Calculated properties

compound	space group	system	method	remark	result
gallium(II) sulfide	C2/m, monoclinic	two-dimensional crystal, 2 monolayers	r2SCAN+D3(BJ)	-	cleavage energy 0.29 J/m2
Ba2HfS2Se2	I4/mmm	-	TASK	doubtful	hole effective mass mh* harmonically averaged over directions 0.921 m_0